r²SCAN gives Ba<sub>8</sub>Al<sub>10</sub>O<sub>5</sub>(BO<sub>3</sub>)<sub>12</sub> in P-1 a C11 of 150 GPa, a C12 of 46.5 GPa, a C13 of 45.1 GPa, a C22 of 131 GPa, a C23 of 49.3 GPa and a C33 of 110 GPa.
r2SCAN+U+rVV10 predicts that CrHCl<sub>4</sub> in C2/c has a volume of 23.2 Å3/atom.